Computed values

| formula | symmetry | theory | magnetic moment per formula unit [μB] |
|---|---|---|---|
| AcInO3 | Pnma | r2SCAN | 0.00 |